Calculated properties

We ran LDA on trigonal SrMg<sub>2</sub>Sb<sub>2</sub> (space group P-3m1, No. 164) and found that its unit cell volume is 144.0 Å³ and its number of atoms in the cell is 5. We ran PBE+U on GdNi4Sn2 (space group P42/mnm) and found that its unit cell volume is 232.5 Å³ and its number of formula units Z is 2. When orthorhombic Ho<sub>3</sub>Ni<sub>2</sub>Al<sub>9</sub> (space group Immm, No. 71) is calculated with PBE, the unit cell volume is 503.2 Å³, the number of atoms in the cell is 28 and the volume per atom is 17.97 Å³. We ran MACE-MPA-0 (machine-learned potential) on tetragonal MnFePtCo (space group P4mm, No. 99) and found that its unit cell volume is 52.98 Å³ and its number of formula units Z is 1. We ran MACE-MPA-0 (machine-learned potential) on tetragonal GdHgAsO (space group P4/nmm, No. 129) and found that its unit cell volume is 155.1 Å³ and its number of atoms in the cell is 8. When tetragonal AgZn<sub>2</sub> (space group I4/mcm, No. 140) is calculated with r2SCAN, the unit cell volume (Z = 4) is 202.1 Å³. We ran SevenNet-l3i5 (machine-learned potential) on NiVAsO6 (space group Cc) and found that its unit cell volume (Z = 4) is 486.2 Å³. When rhombohedral Ag<sub>3</sub>O<sub>2</sub> (space group R-3m, No. 166) is calculated with LDA, the unit cell volume (hexagonal axes, 15 atoms) is 227.7 Å³. We ran r²SCAN+rVV10 on alpha-magnesium hydride (space group P4<sub>2</sub>/mnm, No. 136) and found that its unit cell volume is 59.94 Å³ and its number of formula units Z is 2. When trigonal TiNi<sub>3</sub>Al<sub>2</sub> (space group P-3m1, No. 164) is calculated with r2SCAN, the unit cell volume is 147.1 Å³, the number of formula units Z is 2 and the volume per atom is 12.26 Å³. When orthorhombic Hf<sub>2</sub>TaTiN<sub>2</sub> (space group Amm2, No. 38) is calculated with PET-MAD-S 1.6 (machine-learned potential), the unit cell volume is 168.5 Å³ and the number of formula units Z is 2. We ran r2SCAN on monoclinic Pb<sub>6</sub>TiO<sub>8</sub> (space group P2<sub>1</sub>, No. 4) and found that its unit cell volume (Z = 2) is 591.0 Å³. When tetragonal AgAu<sub>2</sub>N (space group P4/mmm, No. 123) is calculated with PBE, the unit cell volume is 80.95 Å³, the number of formula units Z is 1 and the volume per atom is 20.24 Å³. When tetragonal Ra<sub>4</sub>RuO<sub>6</sub> (space group I4/mmm, No. 139) is calculated with r2SCAN, the unit cell volume is 416.5 Å³ and the number of formula units Z is 2. We ran PBEsol on BaCaMg2In2 (space group P-3m1) and found that its unit cell volume (6 atoms) is 180.6 Å³ and its volume per atom is 30.11 Å³. When BaO6Ti2Zn (space group C2/c) is calculated with r2SCAN, the unit cell volume (Z = 4) is 616.8 Å³. We ran r²SCAN+rVV10 on triclinic C<sub>5</sub>H<sub>13</sub>N<sub>3</sub>O<sub>3</sub> (space group P-1, No. 2) and found that its unit cell volume (48 atoms) is 410.9 Å³. When tetragonal Ti<sub>6</sub>CON (space group P4<sub>2</sub>nm, No. 102) is calculated with N12, the unit cell volume is 218.3 Å³ and the number of atoms in the cell is 18. When triclinic Cu<sub>24</sub>AsSe<sub>9</sub>S<sub>2</sub> (space group P1, No. 1) is calculated with r2SCAN, the unit cell volume (Z = 1) is 589.3 Å³. When orthorhombic Li<sub>3</sub>BiO<sub>4</sub> (space group Pmn2<sub>1</sub>, No. 31) is calculated with PET-MAD-S 1.6 (machine-learned potential), the unit cell volume is 190.5 Å³ and the number of atoms in the cell is 16. We ran r2SCAN on cubic Zr<sub>3</sub>WN<sub>6</sub> (space group Ia-3, No. 206) and found that its unit cell volume is 998.4 Å³ and its number of formula units Z is 8. We ran HSE06 on trigonal BaInSnH (space group P3m1, No. 156) and found that its unit cell volume (4 atoms) is 106.9 Å³. We ran PET-OMat-S (machine-learned potential) on Mn3Fe2Co2 (space group Fmmm) and found that its unit cell volume (Z = 4) is 315.7 Å³. We ran r2SCAN on hexagonal Ta<sub>4</sub>NbS<sub>8</sub> (space group P6<sub>3</sub>/mmc, No. 194) and found that its unit cell volume (26 atoms) is 486.2 Å³. We ran rev-vdW-DF2 on TiAl3-type Pd3In (space group I4/mmm) and found that its unit cell volume is 130.5 Å³ and its number of formula units Z is 2. We ran r²SCAN+D3(BJ) on monoclinic Bi<sub>2</sub>Te<sub>3</sub> (bismuth telluride) (space group Cm, No. 8) and found that its unit cell volume (Z = 2) is 353.8 Å³. When LaNi4Sb2 (space group R-3m) is calculated with HISS, the unit cell volume (hexagonal axes) is 363.5 Å³ and the number of atoms in the cell is 21. When tetragonal Cr<sub>4</sub>BC (space group I422, No. 97) is calculated with PBEsol, the unit cell volume (Z = 2) is 106.5 Å³. We ran r²SCAN+rVV10 on orthorhombic AuSb (space group Pmma, No. 51) and found that its unit cell volume is 178.2 Å³ and its number of formula units Z is 4. When cubic InGa<sub>3</sub>N<sub>4</sub> (space group Pm-3m, No. 221) is calculated with PBEsol, the unit cell volume (8 atoms) is 82.88 Å³ and the volume per atom is 10.36 Å³. When Al4As3Sb (space group Pmm2) is calculated with r2SCAN, the unit cell volume is 195.3 Å³ and the number of atoms in the cell is 8. When α-germanium selenide (space group Pnma, No. 62) is calculated with LDA, the unit cell volume (Z = 4) is 174.0 Å³.